{"compound": "tetragonal AgCu2PSe4", "space_group": "I-42m, #121", "method": "r2SCAN", "unit cell volume [Å³]": 347.9, "number of formula units Z": 2, "volume per atom [Å³]": 21.74}
{"compound": "LuSc5Se4S4", "space_group": "P-1", "method": "PBEsol", "unit-cell volume (14 atoms) [Å³]": 291.7, "volume per atom [Å³]": 20.84}
{"compound": "trigonal Sr2CoZnO2Se2", "space_group": "P3m1, #156", "method": "PBE0", "unit cell volume (Z = 1) [Å³]": 165.8, "volume per atom [Å³]": 20.73}
{"compound": "TiV2N", "space_group": "P4/nmm", "method": "PBEsol", "unit cell volume [Å³]": 91.05, "number of formula units Z": 2}
{"compound": "rhombohedral BaRhF6", "space_group": "R-3m, #166", "method": "PBEsol", "conventional cell volume (hexagonal axes) [Å³]": 340.8, "number of atoms in the cell": 24}
{"compound": "MgZn5O6", "space_group": "C222", "method": "PBEsol", "unit cell volume (24 atoms) [Å³]": 284.2}
{"compound": "hexagonal GaSi3N5", "space_group": "P6_3/mmc, #194", "method": "r2SCAN", "unit-cell volume [Å³]": 205.9, "number of atoms in the cell": 18, "volume per atom [Å³]": 11.44}
{"compound": "GeBiTe3", "space_group": "P-31m", "method": "SCAN+rVV10", "conventional cell volume [Å³]": 338.7, "number of atoms in the cell": 10, "volume per atom [Å³]": 33.87}
{"compound": "CsRbPdH4", "space_group": "I-4m2", "method": "PBEsol", "volume of the unit cell [Å³]": 312.8, "number of atoms in the cell": 14, "volume per atom [Å³]": 22.34}
{"compound": "rhombohedral LiMn3CrO8", "space_group": "R3m, #160", "method": "r2SCAN", "volume of the conventional unit cell (hexagonal axes) [Å³]": 400.1, "number of atoms in the cell": 39, "volume per atom [Å³]": 10.26}
{"compound": "trigonal Pb2SnSSe2", "space_group": "P-3m1, #164", "method": "PBEsol", "unit cell volume [Å³]": 160.8, "number of atoms in the cell": 6}
{"compound": "Sr2Mg2Zn3AuGa4", "space_group": "Cm", "method": "PBEsol", "unit-cell volume (24 atoms) [Å³]": 492.3}
{"compound": "rhombohedral MnPSe3", "space_group": "R-3, #148", "method": "PBE+U", "unit cell volume (hexagonal axes) [Å³]": 839.4, "number of atoms in the cell": 30}
{"compound": "trigonal MgBeCd2Te4", "space_group": "P3m1, #156", "method": "r2SCAN", "cell volume V [Å³]": 253.8, "number of formula units Z": 1}
{"compound": "cubic Yb3InF", "space_group": "Pm-3m, #221", "method": "r2SCAN", "unit-cell volume (5 atoms) [Å³]": 116.6}
{"compound": "tetragonal AgAuAlGaSe4", "space_group": "I-4, #82", "method": "HISS+SOC", "volume of the conventional unit cell (Z = 2) [Å³]": 388.3}